{"compound": "MgRh₆Sb₄", "space_group": "P-6m2, #187", "method": "r2SCAN meta-GGA", "avg. Im ε_inter for λ from 800 to 2500 nm": 28}
{"compound": "ordered RhGe₀.₂₅Si₀.₇₅", "space_group": "Pm, #6", "method": "r2SCAN meta-GGA", "avg. Im ε_inter for λ from 800 to 2500 nm": 9.7}
{"compound": "Ti₃Zn₂Al₄", "space_group": "C2/m, #12", "method": "r2SCAN meta-GGA", "avg. Im ε_inter for λ from 800 to 2500 nm": 28}
{"compound": "LaNi₄Ga₈", "space_group": "I4/mmm, #139", "method": "r2SCAN meta-GGA", "avg. Im ε_inter for λ from 800 to 2500 nm": 37}
{"compound": "YAgGa", "space_group": "P-62m", "method": "r2SCAN meta-GGA", "avg. Im ε_inter for λ from 800 to 2500 nm": 27}
{"compound": "Cr₃Rh₂Ir₃", "space_group": "Immm, #71", "method": "r2SCAN meta-GGA", "avg. Im ε_inter for λ from 800 to 2500 nm": 70}
{"compound": "Ca₂Ru₁₂P₇", "space_group": "P-6, #174", "method": "r2SCAN meta-GGA", "avg. Im ε_inter for λ from 800 to 2500 nm": 38}
{"compound": "Y₂NiAs", "space_group": "Amm2, #38", "method": "r2SCAN meta-GGA", "avg. Im ε_inter for λ from 800 to 2500 nm": 17}
{"compound": "Mg₂PtGa", "space_group": "P6₃/mmc, #194", "method": "r2SCAN meta-GGA", "avg. Im ε_inter for λ from 800 to 2500 nm": 14}
{"compound": "ThReBr", "space_group": "P-3m1, #164", "method": "r²SCAN+rVV10", "avg. Im ε_inter for λ from 800 to 2500 nm": 10}
{"compound": "Y4CoIn3", "space_group": "P4/mmm", "method": "r2SCAN meta-GGA", "avg. Im ε_inter for λ from 800 to 2500 nm": 27}
{"compound": "Au₅Zn₂", "space_group": "C2/c, #15", "method": "r2SCAN meta-GGA", "avg. Im ε_inter for λ from 800 to 2500 nm": 53}
{"compound": "Sc3S4", "space_group": "C2/m", "method": "r2SCAN meta-GGA", "avg. Im ε_inter for λ from 800 to 2500 nm": 8.5}
{"compound": "SrAg3Au9", "space_group": "C2/m", "method": "r2SCAN meta-GGA", "avg. Im ε_inter for λ from 800 to 2500 nm": 49}